Computed values

Q: What does r2SCAN meta-GGA give for Al5 Ni1 Rh4 [P4/mmm]?
A: The plasma frequency ω_p is 4.68 eV, the root mean square (RMS) electron velocity on the Fermi surface is 5.86 ×10⁵ m/s, the ρλ is 16.1 ×10⁻¹⁶ Ω m², the lowest plasma frequency ω_p is 4.00 eV, the highest plasma frequency ω_p in any direction is 4.99 eV and the product of resistivity and electron mean free path along the most favourable axis is 14.4 ×10⁻¹⁶ Ω m².